| formula | symmetry | theory | remark | result | measured |
|---|---|---|---|---|---|
| TiTaAl2 | Cmmm | GGA-PBEsol | without LO-TO splitting | ω_max(Γ) 337 1/cm | - |
| NiSe | P4_2/mnm | r²SCAN | - | a-axis length 6.422 Å; unit-cell edge length c 3.638 Å; crystal density 6.094 g/cm³; mean nearest-neighbour (NN) spacing 2.282 Å; closest atom–atom distance 2.282 Å | NiSe (phase not stated): density = 7.2 g/cm³ (300 K) |